Computed values

Mn6SbFeO12 (Cm, monoclinic); r2SCAN (remark: another spin order may be lower); total magnetic moment per formula unit: 29.0 μB
CsSb3F10 (Cm, monoclinic); r2SCAN; total magnetic moment per formula unit: 0.00 Bohr magnetons
MnNi2Si (Fm-3m, cubic); PW91; total magnetic moment per formula unit: 3.93 Bohr magnetons
FePd15Cu4 (P4/mmm); r2SCAN; magnetic moment per formula unit: 0.00 μB
USb (Fm-3m, cubic); AM05+SOC (remark: another spin order may be lower); total magnetic moment per formula unit: 2.05 μB
Sc2Os3Si (P63/mmc, hexagonal); r2SCAN; net magnetic moment: 1.5 μB/formula unit
Ba2Th3CSb3 (P63/mcm); r2SCAN; total spin moment per formula unit: 0.00 μB
ZnO; r2SCAN; total spin moment: 0.00 μB/formula unit
CoNi5Si3 (P21/m, monoclinic); r2SCAN; total spin moment per formula unit: 0.00 μB
Eu2AsCl (R-3m, rhombohedral); r2SCAN; magnetic moment: 14.0 μB per formula unit
(SF3)(BF4) (P63mc, hexagonal); HSE06+D3; magnetic moment per formula unit: 0.00 μB
MnBr2 (P-3m1); HSEsol (remark: in its own antiferromagnetic order); magnetic moment: 0.00 μB/formula unit
Rb2AgCrF6 (Fm-3m); LDA (remark: other calculations of this phase find no net moment); total spin moment: 3.0 μB/formula unit
Fe7Co (Pmmm); rVV10; magnetic moment: 17.66 μB per formula unit
spinel CoCr2O4 (Fd-3m, cubic); HSE06; total magnetic moment: 3.00 μB per formula unit
Co2IrCu2Al3 (Pmm2); r2SCAN (remark: another spin order may be lower); magnetic moment: 1.74 μB/formula unit
Li3BaYMg2Sb4 (P3m1, trigonal); r2SCAN; magnetic moment: 0.00 μB per formula unit
La2Cu2Ag (I4/mmm, tetragonal); PBE; net moment per formula unit: 0.00 μB
TiMo2In (P42/mmc, tetragonal); r2SCAN; total magnetic moment: 0.00 μB per formula unit
Y3Re2O10 (C2/m, monoclinic); r2SCAN; net moment per formula unit: 0.00 μB
LaHo3S6 (P21/m, monoclinic); r2SCAN (remark: 4f moments left out); net magnetic moment: 0.00 μB per formula unit
Sr2CoVO6 (P4/mmm, tetragonal); PBEsol+U (remark: another spin order may be lower); net magnetic moment: 1.99 μB per formula unit
BaLaLuTiO6 (Pc, monoclinic); r2SCAN; total magnetic moment: 0.00 μB/formula unit
V3MoO6 (R3); PBE (remark: doubtful; other calculations of this phase find no net moment); net moment: 3.05 μB/formula unit